Simulation summary

Formula	Symmetry	Case	Functional	Remark	Result
CrCuS4Zr	P2/m, #10	-	r2SCAN shifted to the HSE06 gap	-	n(589 nm) at 33° from c 3.53; refractive index along the b axis at 589 nm 3.70; principal refractive index at 589 nm (31° from a) 4.24
C6H8Br2O2S	P-1, #2	-	r2SCAN+SOC	-	spin-splitting energy ΔE (VB) 0.00 meV; k-linear spin-splitting coefficient of the valence band 0.00 eV Å; conduction-electron spin splitting 0.00 meV; CB spin-splitting coefficient α 0.00 eV Å
MgN2Ti	I4_1/amd, #141	-	r2SCAN+rVV10	doubtful: the gap is so narrow that the bands may be crossed or inverted	theoretical minimum direct band gap 0.131 eV
Al5CoNi	Cm, #8	-	EAM (force field)	-	lowest zone-centre optic mode frequency (negative when imaginary) 108.3 1/cm
ordered Sn0.1Ge0.9	Imm2, #44	-	PET-OMAD-S (machine-learned potential)	-	ΔEf 0.02 eV/atom
Rb2ZrTiS5	Cmc21	-	r2SCAN+SOC	-	spin-splitting energy ΔE (VB) 24 meV; conduction-electron spin splitting 23 meV
cubic Sc2O3	Ia-3	N on O's site next to N on O's site	r2SCAN	-	lowest calculated energy vs. the NN pair (charge -2, separation 3.64 Å) -0.01 eV; lowest calculated energy vs. the NN pair (charge -2, separation 3.99 Å) 0.02 eV; lowest calculated energy vs. the NN pair (charge -2, separation 4.2 Å) 0.01 eV; lowest calculated energy vs. the NN pair (charge -2, separation 4.24 Å) 0.04 eV; lowest calculated energy vs. the NN pair (charge -2, separation 4.34 Å) -0.08 eV; lowest calculated energy vs. the NN pair (charge -2, separation 4.48 Å) -0.10 eV
Mn3ZnC	Pm-3m	-	r2SCAN	-	theoretical band-gap energy 0.00 eV
alpha-triniobium octabromide	-	-	r2SCAN+rVV10 shifted to the HSE06 gap	-	refractive index n (λ → ∞) 2.70; high-frequency dielectric constant 7.29; refractive index at 589 nm 2.39; birefringence in the long-wavelength limit 0.540; 589 nm birefringence 0.049; direct optical absorption onset E_onset at 1 μm⁻¹ 1.25 eV
Ba2LiN(101) surface	P4_2/nmc, #137	terminated by Li over 2 Ba	r2SCAN+rVV10	-	Li surface-atom displacement along the outward normal, referenced to the slab center 0.19 Å
C16H12N6O6	P2_1/c, #14	-	r2SCAN+rVV10 shifted to the HSE06 gap	-	n(589 nm) at 26° from c 1.86; refractive index along the b axis at 589 nm 1.97; principal refractive index at 589 nm (44° from a) 2.18
Bi2O6Te	Cmce, #64	n-type conduction	r2SCAN+SOC	-	maximum S²σ/τ at 600 K for abs(S) ≥ 100 μV/K 7.1 ×10¹⁰ W/(m K² s); maximum S²σ/τ at 900 K for abs(S) ≥ 100 μV/K 14 ×10¹⁰ W/(m K² s)
FeBrCl	Cmc21	-	HSE06	-	maximum absolute site-projected moment within Fe spheres 3.62 Bohr magnetons; maximum absolute site-projected moment within Br spheres 0.10 Bohr magnetons
Ag3Ca2Sn2	C2/m, #12	Sn-119 Moessbauer spectrometry	r2SCAN	-	Sn IS vs. CaSnO3 or SnO2 1.98 mm/s; ΔEQ(Sn) -1.38 mm/s; electric field gradient Vzz at Sn 14.8 ×10²¹ V/m²; quadrupole asymmetry parameter for tin 0.87
AlAsNi6	P4/mmm, #123	-	r2SCAN	-	ε2^inter(3 eV) 9.5; ε2^inter(5 eV) 10
O13Si4V4	P-1, #2	-	r2SCAN+U+rVV10	-	ΔEf -2.72 eV/atom